Simulation summary

crystal  symmetry  theory  remark  result
rhombohedral Cd3In2O6  R3m  PBEsol+D3  -  cell volume (hexagonal axes) 492.2 Å³; number of formula units Z 3; volume per atom 14.91 Å³
orthorhombic CsPbSnF5  Fmmm  DFT (PBE)  -  cell volume 1413 Å³; number of formula units Z 8
cubic SrTiO3  Pm-3m  DFT (PBEsol)  -  unit cell volume 59.31 Å³; number of formula units Z 1
cubic ZrAg3  Pm-3m  TM  -  unit cell volume 74.35 Å³; number of formula units Z 1
Cd2ZnTe3  P3m1  bond-order (force field)  -  volume of the conventional unit cell (6 atoms) 190.6 Å³
rock salt GaN  -  DFT-LDA  -  unit cell volume 74.38 Å³; number of atoms in the cell 8
Cu3Ir  P63/mmc  PET-OMAD-S (machine-learned potential)  -  unit cell volume 96.77 Å³; number of atoms in the cell 8; volume per atom 12.10 Å³
MgGaAt5  P21/m  r²SCAN+rVV10  -  cell volume V 1707 Å³; number of formula units Z 6; volume per atom 40.64 Å³
rhombohedral Ca6Mn5O15  R32  PBE+U  -  volume of the conventional unit cell (hexagonal axes) 971.9 Å³; number of formula units Z 3
monoclinic GeSiN2O  Cc  BLYP  -  unit-cell volume 271.1 Å³; number of atoms in the cell 20
Zr2GeSiO8  C2  rigid-ion Morse (force field)  doubtful  unit cell volume 611.2 Å³; number of formula units Z 2
orthorhombic Nb2C  Pnma  DFT (PBEsol)  -  unit cell volume (Z = 4) 164.5 Å³; volume per atom 13.71 Å³
trigonal PbSi3C2Ge2  P3m1  rev-vdW-DF2  -  unit-cell volume (8 atoms) 132.6 Å³
Sr3PbTi2O9  P-3m1  MACE-MPA-0 (machine-learned potential)  -  cell volume (15 atoms) 199.8 Å³
tetragonal CaZn4S5  I-4m2  r2SCAN meta-GGA  -  cell volume (Z = 2) 429.8 Å³; volume per atom 21.49 Å³
cubic Ba3RhAs3  F-43m  r2SCAN meta-GGA  -  unit cell volume (Z = 16) 3899 Å³
trigonal Sn2Sc2S5  P-3m1  DFT-LDA  -  cell volume 192.2 Å³; number of atoms in the cell 9
tetragonal RuAg  P4/mmm  SevenNet-0 (machine-learned potential)  -  cell volume 31.28 Å³; number of formula units Z 1
monoclinic K4H2ClBr  P2/m  SevenNet-0 (machine-learned potential)  -  cell volume V 234.0 Å³; number of formula units Z 1
NaLi3I4  Pm-3m  r2SCAN meta-GGA  -  volume of the conventional unit cell (8 atoms) 231.8 Å³; volume per atom 28.98 Å³
rhombohedral Ti2SbP  R3m  r2SCAN meta-GGA  -  unit cell volume (hexagonal axes) 216.7 Å³; number of atoms in the cell 12
LiRh2As  Fm-3m  SevenNet-0 (machine-learned potential)  -  volume of the unit cell (Z = 4) 209.7 Å³; volume per atom 13.11 Å³
trigonal Hf2VCN2  P3m1  PET-OMAD-S (machine-learned potential)  -  conventional cell volume 63.85 Å³; number of formula units Z 1; volume per atom 10.64 Å³
rhombohedral InScO2  R-3m  optB86b-vdW  -  unit cell volume (hexagonal axes) 185.2 Å³; number of formula units Z 3
ZnAl2O4 spinel  -  r²SCAN+rVV10  -  unit cell volume (Z = 8) 524.2 Å³
tetragonal VSb2  I4/mcm  r2SCAN meta-GGA  -  unit cell volume 240.5 Å³; number of formula units Z 4
hexagonal Eu2Cu2SiGe  P-6m2  HSE06 hybrid DFT  doubtful: it relaxed to a cell whose proportions differ from the given one's by over 8%  cell volume 135.0 Å³; number of formula units Z 1
TiMoP  Pmn21  PET-MAD-S 1.6 (machine-learned potential)  -  volume of the conventional unit cell (12 atoms) 171.0 Å³
tetragonal CaC2  -  DFT-LDA  -  volume of the unit cell (6 atoms) 88.87 Å³
orthorhombic Sc4Co3Pt  Pmmm  r2SCAN meta-GGA  -  conventional cell volume (Z = 1) 129.3 Å³; volume per atom 16.16 Å³
orthorhombic Hf4Sn2SiGeO16  Pmmm  DFT (PBE)  -  unit cell volume 283.0 Å³; number of formula units Z 1; volume per atom 11.79 Å³
tetragonal Hf4Al  I4/m  DFT (PBEsol)  -  volume of the conventional unit cell 202.7 Å³; number of atoms in the cell 10